Simulation summary

[PBE+U] LiTl2VF6 (space group C2/c): unit cell volume (Z = 4) = 619.2 Å³
[r2SCAN+rVV10] CsCuCl3 (space group C2/c): unit cell volume (Z = 4) = 525.4 Å³
[DFT-PBEsol] Mn5Ni (space group P-62m): unit cell volume (6 atoms) = 61.59 Å³, volume per atom = 10.26 Å³
[DFT-PBEsol] Mg2In3MnS8 (space group R-3m): unit cell volume (hexagonal axes) = 894.8 Å³, number of formula units Z = 3